DFT results

Within SevenNet-l3i5 (machine-learned potential), In3Ir2Ta3 in P-62m (remark: doubtful: it relaxed to a cell whose proportions differ from the given one's by over 8%) is found to have a lowest Γ-point phonon frequency excluding acoustic modes (imaginary reported as negative) of -55.07 cm^-1. Within DFT (r2SCAN), AgBC4N4 in P-43m (+2.25% [111] uniaxial strain) is found to have a lowest Γ-point phonon frequency excluding acoustic modes (imaginary reported as negative) of 37.16 cm^-1, an average high-frequency dielectric constant of 2.432, a static refractive index n(0) averaged over directions of 1.560 and a birefringence Δn (n_e − n_o) of 0.019. Within DFT (PBEsol), Ga2Ti6C in P4/mmm is found to have a lowest Γ-point phonon frequency excluding acoustic modes (imaginary reported as negative) of 139.0 cm^-1. RbAg5 in P6/mmm was studied in DFT (PBEsol), where its lowest Γ-point phonon frequency excluding acoustic modes (imaginary reported as negative) equals 54.17 cm^-1, its phonon contribution to the basal-plane electrical resistivity at 300 K equals 10.48 μΩ·cm, its phonon-limited resistivity along the c axis at 300 K equals 5.610 μΩ·cm, its total EPC strength λ equals 0.206 and its 300 K electron mean free path equals 22.75 nm. Within DFT (PBEsol), AgLi4Cl5 in R3m is found to have a lowest Γ-point phonon frequency excluding acoustic modes (imaginary reported as negative) of 20.92 cm^-1, an average high-frequency dielectric constant of 2.807, a static refractive index n(0) averaged over directions of 1.675 and a birefringence Δn (n_e − n_o) of -0.008. zinc-blende SiGe (+1.5% [110] uniaxial strain) was studied in DFT (PBEsol), where its lowest Γ-point phonon frequency excluding acoustic modes (imaginary reported as negative) equals 400.5 cm^-1. NaAg2InCl6 in R3 (-3% biaxial strain in the (0001) plane) was studied in DFT (PBEsol), where its lowest Γ-point phonon frequency excluding acoustic modes (imaginary reported as negative) equals 41.54 cm^-1, its average high-frequency dielectric constant equals 3.897 and its static refractive index n(0) averaged over directions equals 1.974. SnCd3S4 in P4/mmm was studied in DFT (PBEsol), where its lowest Γ-point phonon frequency excluding acoustic modes (imaginary reported as negative) equals 42.91 cm^-1. Within PET-OMAD-S (machine-learned potential), ZnCuMo in P4mm is found to have a lowest Γ-point phonon frequency excluding acoustic modes (imaginary reported as negative) of 70.68 cm^-1. NbScO4 in I41/a was studied in SevenNet-0 (machine-learned potential), where its lowest Γ-point phonon frequency excluding acoustic modes (imaginary reported as negative) equals 68.27 cm^-1. BiSbTe2Br2 in Pm was studied in r²SCAN+D3(BJ), where its lowest Γ-point phonon frequency excluding acoustic modes (imaginary reported as negative) equals 46.80 cm^-1. Within MACE-MPA-0 (machine-learned potential), InSnCu4 in F-43m (on the lattice of InNbCu4) is found to have a lowest Γ-point phonon frequency excluding acoustic modes (imaginary reported as negative) of 76.90 cm^-1.